First-principles data

Formula & Space group & Method & Remark & Enthalpy of mixing ΔH$_{mix}$ from the I4cm end members PbNbNO$_{2}$ and BaNbNO$_{2}$ [meV per atom] \\
\hline
BaN$_{2}$Nb$_{2}$O$_{4}$Pb & I4mm & TM & doubtful: the cell and its end members may not have kept one structure & 4.548 \\